Task: estimate the MS-B86bl result for beta-CoB<sub>4</sub>O<sub>7</sub> (spins ferromagnetic) (remark: doubtful: it includes the strain energy of another functional's geometry).
Answer: formation energy per atom -2.04 eV/atom

Task: estimate the r2SCAN result for Ca<sub>3</sub>PdSi<sub>3</sub> (Cmcm, orthorhombic).
Answer: imaginary dielectric function ε<sub>2</sub> (interband only) at 3 eV 9.5 and imaginary dielectric function ε<sub>2</sub> (interband only) at 5 eV 7.1

Q: What does r²SCAN+rVV10 give for BaZnCl<sub>4</sub> (Pnna, orthorhombic)?
A: The elastic tensor component C<sub>44</sub> is 5.7 GPa, the elastic tensor component C<sub>55</sub> is 7.9 GPa and the elastic tensor component C<sub>66</sub> is 16.1 GPa.

Task: estimate the r2SCAN result for the (1 0 0) surface plane of CoPt<sub>8</sub> (I4/mmm, tetragonal) (top layer 3 Pt, then CoPt<sub>2</sub>).
Answer: workfunction 5.19 eV

Task: estimate the r²SCAN + spin-orbit coupling result for hole-type charge carriers in KAuSe<sub>2</sub> (P4/mbm, tetragonal) (remark: The undoped crystal's own electrons and holes change the coefficient by 10 μV/K or more up to 10¹⁹ per cm³ at 900 K, and the second set's often at heavier doping and lower temperature too. Those values, of which some even have their sign reversed, hang on the gap, and on giving electrons and holes the same relaxation time. r2SCAN usually makes a gap too narrow. HSE06 gives these bands a gap of 1.60 eV).
Answer: highest power factor normalised by the relaxation time at 300 K 7.6 ×10¹⁰ W/(m K² s), highest power factor normalised by the relaxation time at 600 K 27 ×10¹⁰ W/(m K² s) and highest power factor normalised by the relaxation time at 900 K 44 ×10¹⁰ W/(m K² s)

Task: estimate the r²SCANh result for ZnAlAsS (Pmn21).
Answer: magnetic moment per atom 0.00 μB per atom

Q: What does r²SCAN+U+rVV10 give for CsRbNiI<sub>4</sub> (P2<sub>1</sub>/m, monoclinic)?
A: The energy above hull (E<sub>hull</sub>) is 18 meV per atom, the density is 4.38 g/cc and the E<sub>form</sub> (SOC) is -1.094 eV/atom.

Q: What does r2SCAN give for NaClF5 (Cmcm)?
A: The 400–700 nm absorption cross section per volume of a sphere in water in the small-particle limit is 28 μm²/μm³ and the 700–1350 nm absorption cross section per volume of a sphere in water in the small-particle limit is 1.9 μm²/μm³.

Task: estimate the r²SCAN+rVV10 result for Ba<sub>2</sub>CuAu<sub>3</sub>Bi<sub>4</sub> (P-4m2, tetragonal).
Answer: N(E<sub>F</sub>) with SOC 0.29 per eV per atom

Task: estimate the r²SCAN+rVV10 result for Al2BiP (I-42d).
Answer: abs(C<sub>Q</sub>) for Bi 35.4 MHz, highest zero-field quadrupole resonance frequency of the Bi nuclei 5.91 MHz, principal component of the electric field gradient at the phosphorus site 0.76 ×10²¹ V/m² and asymmetry parameter η of the P EFG tensor 0.00

Q: What does r2SCAN give for Co2Ni2SnGe (Pmc21)?
A: The magnetic moment per atom is 0.48 μB per atom.

Task: estimate the r²SCAN + spin-orbit coupling result for holes in SrSc2O4 (Fd-3m).
Answer: Seebeck coefficient at 900 K and a carrier concentration of 1e+18 cm⁻³ 841 uV/K, Seebeck coefficient at 900 K and a carrier concentration of 1e+19 cm⁻³ 642 uV/K, Seebeck coefficient at 900 K and a carrier concentration of 1e+20 cm⁻³ 444 uV/K and Seebeck coefficient at 900 K and a carrier concentration of 1e+21 cm⁻³ 246 uV/K

Q: What does r2SCAN give for ZrZn<sub>3</sub> (P6<sub>3</sub>/mmc, hexagonal)?
A: The abs(C<sub>Q</sub>) for Zn is 13.2 MHz and the highest zero-field quadrupole resonance frequency of the Zn nuclei is 3.68 MHz.

Task: estimate the r²SCAN+rVV10 result for PbEr2Se4 (Pnma).
Answer: principal component of the electric field gradient at the lead site -5.84 ×10²¹ V/m² and asymmetry parameter η of the Pb EFG tensor 0.55

Task: estimate the r²SCAN+rVV10 with HSE06 band edges result for Ta<sub>2</sub>N(10-10)/SrCaSi(001) (remark: this method failed a lab check: a barrier's change between two metals on one substrate).
Answer: electron injection barrier 0.58 eV and hole injection barrier 0.26 eV

Task: estimate the r2SCAN result for Na<sub>3</sub>U<sub>2</sub>NpS<sub>6</sub> (C2/m, monoclinic).
Answer: N(E<sub>F</sub>) with SOC 0.12 per eV per atom